r2SCAN+rVV10 run on non-crystalline SbSe (atomic ratio Sb:Se = 30:70) (remark: this method failed its lab check; its conductivities tend to be low) finished: Allen-Feldman thermal conductivity at 300 K = 0.156 W/m-K, thermal diffusivity κ/(ρc) at 300 K = 0.118 mm²/s
r2SCAN meta-GGA run on fluorite-type terbium dihydride (remark: metallic, and in good metals electrons carry most of the heat) finished: B/G = 1.53, longitudinal wave speed c_L = 4.66 km/s, shear wave velocity = 2.76 km/s, v_m = 3.05 km/s, Debye temperature (Θ_D) = 398 K, theoretical minimum κ_L = 1.1 W/m-K
r2SCAN meta-GGA run on A15 triniobium aluminide finished: mean atomic volume = 17.4 Å^3/atom
r2SCAN meta-GGA run on orthorhombic Mo6Nb5Hf (Immm) finished: orbital-resolved DOS at E_F for Hf 5d (eV⁻¹ per Hf atom) = 0.66, orbital-resolved DOS at E_F for Nb 4d (eV⁻¹ per Nb atom) = 0.42, orbital-resolved DOS at E_F for Mo 4d (eV⁻¹ per Mo atom) = 0.72
r2SCAN meta-GGA run on tetragonal BeZn3S4 (I-42m) finished: mass density = 3.81 g/cc, signed distance to the hull of all other phases (positive above) = 11 meV/atom, cohesive energy (E_coh) = 3.52 eV/atom
r2SCAN+rVV10 run on orthorhombic C6H8NNaO5 (Ima2) finished: calculated E_g (nonpolar reference) = 2.07 eV
DFT (PBEsol) run on AgBiSiSe4 (I-4) finished: calculated E_g (direct) = 1.200 eV
r2SCAN meta-GGA run on monoclinic PtY6P2S3 (C2/m) finished: density of states at the Fermi level = 0.47 per eV per atom
r2SCAN meta-GGA run on tetragonal tribarium silicate (I4/mcm) finished: elastic shear modulus = 40 GPa, modulus of elasticity in tension = 103 GPa
HSE06 hybrid DFT run on wurtzite gallium nitride (P63mc), Sn(Ga)-Mn(Ga) finished: binding energy (Mn(Ga)^+1 + Sn(Ga)^+1 → (Mn(Ga)-Sn(Ga))^+2, isolated defects minus complex) = -0.35 eV, binding energy (Mn(Ga)^0 + Sn(Ga)^+1 → (Mn(Ga)-Sn(Ga))^+1, isolated defects minus complex) = 0.08 eV, binding energy (Mn(Ga)^-1 + Sn(Ga)^+1 → (Mn(Ga)-Sn(Ga))^0, isolated defects minus complex) = 0.47 eV
r2SCAN+rVV10 run on monoclinic Rb2PoSe4 (C2/m), 300 K finished: median mean free path of heat-carrying phonons = 9.5 nm, median v_g of heat-carrying phonons = 1.3 km/s, κ-weighted median phonon relaxation time = 6.9 ps
DFT (PBEsol) run on Pt5Sn (C2/m) finished: mean atomic volume = 15.7 Å^3/atom
r2SCAN meta-GGA run on (0 0 1) orthorhombic In2PtSr surface (Cmcm), In-terminated, with SrPt beneath finished: azimuthally averaged tensile surface stress = 0.6 N/m
r2SCAN meta-GGA run on LaRh12B6 (R-3m) finished: bulk resistivity times mean free path along the axis where the product is largest = 14.1 ×10⁻¹⁶ Ω m²
r2SCAN with HSE06 band edges run on orthorhombic PtP2O6 (Pmna), F(O), Wyckoff position 8i (0.11, 0.26, 0.83), at the chemical potential limit that most favours the defect finished: defect formation enthalpy with the Fermi energy at midgap = 1.67 eV
r2SCAN+U run on orthorhombic RhNiNa2F8 (Cmmm) finished: mean local plus induced spin moment per Ni atom = 2 μ_B, mean local plus induced spin moment per Rh atom = 1 μ_B
r2SCAN meta-GGA run on CrSnS2 (C2/m) finished: NN Cr–S separation = 2.38 Å, NN Sn–S separation = 2.74 Å
DFT (PBEsol) run on rhombohedral CoV3Hf2 (R-3m), v(Hf)^0, 24-atom supercell finished: density of states within about 0.4 eV of the Fermi energy = 1.269 states/eV per atom
r2SCAN+rVV10 run on Pnnm RuP2(101) on Cmcm SnSe(010) finished: interfacial work of separation = 1.33 J/m2, shortest distance across the interface = 2.66 Å, interface dipole potential step ΔV = 0.76 eV
r2SCAN and r2SCAN+rVV10 run on sulvanite NbCu3Te4 finished: high-frequency dielectric constant = 9.43, ε_ionic = 0.36, n = 3.07, linear birefringence = 0.000, normal-incidence reflectance below the band gap = 0.259, high-frequency polarizability α_∞ = 36.3 Å³ per formula unit
r2SCAN shifted to the HSE06 gap run on monoclinic Cs2IF7 (C2/c) finished: n (λ = 589 nm, E at 17° to c) = 1.65, refractive index for 589 nm light polarised parallel to the b-axis = 1.68, index of refraction at 59° to the a-axis for a wavelength of 589 nm = 1.69
r2SCAN+rVV10 run on tetragonal BiSnGa (I4mm) finished: mean atomic volume = 25.3 Å^3/atom
r2SCAN+rVV10 with HSE06 band edges run on cubic NiO (100)/cubic RbGeI3 (100) junction finished: valence band offset (film relative to the substrate) = -2.69 eV, conduction band offset (film relative to the substrate) = 1.58 eV
r2SCAN+U run on (0 0 1) low-temperature 4H-strontium manganite surface, terminated by a half-occupied layer of SrO, with O and Mn beneath finished: Δz of surface O (positive away from the slab center) = -0.30 Å, Δz of surface Sr (positive away from the slab center) = -0.05 Å